| Formula | Symmetry | System | Theory | Debye temperature ΘD from the average sound velocity [K] |
|---|---|---|---|---|
| tetragonal Sr3PbS4 | P4/mmm, No. 123 | - | DFT-PBEsol | 292.8 |
| orthorhombic YPdZn2Al | Imm2, No. 44 | - | DFT-PBEsol | 246.9 |
| tetragonal MoNi2Ga | P4/mmm, No. 123 | - | DFT-PBEsol | 444.5 |
| monoclinic Ba2CN2Cl2 | C2/m, No. 12 | - | N12 | 218.8 |
| tetragonal MnPd2Pt2Ni3 | I4mm, No. 107 | 1 + 1 superlattice | PET-OMat-S (machine-learned potential) | 326.9 |
| trigonal Mg3Cd3Se5Te | P3m1, No. 156 | - | DFT-PBEsol | 194.3 |
| TiAg2Al | P4/mmm | - | DFT-r2SCAN | 336.2 |
| Au2AgPd2Zn2 | C2/m | - | DFT-PBEsol | 218.1 |